Calculated properties

With r2SCAN0, we obtain for lillianite Pb3Bi2S6 (remark: it relaxed far from the starting structure) a unit cell volume of 1148 Å³ and a number of formula units Z of 4.
With r²SCAN, we obtain for stannite-type Cu2ZnSnSe4 a unit cell volume of 369.7 Å³ and a number of formula units Z of 2.
With GGA-PBEsol, we obtain for SrMnNiSi2 (space group #5) a unit cell volume of 491.9 Å³ and a number of formula units Z of 6.
With GGA-PBEsol, we obtain for TiIn3 (space group Imm2) a unit cell volume (8 atoms) of 168.4 Å³ and a volume per atom of 21.05 Å³.
Calculations on Rb3NaO2 (space group #72) with r2SCAN+rVV10 yield a unit cell volume of 574.6 Å³ and a number of formula units Z of 4.
With r²SCAN, we obtain for BeZnSe2 (space group #31) a unit cell volume of 158.5 Å³, a number of formula units Z of 2 and a volume per atom of 19.82 Å³.
With GGA-PBEsol, we obtain for Ti2Cu3 (space group #139) a unit cell volume (Z = 2) of 133.7 Å³ and a volume per atom of 13.37 Å³.
With GGA-PBEsol, we obtain for Sr2HgSn (space group #225) a unit cell volume (Z = 4) of 500.1 Å³.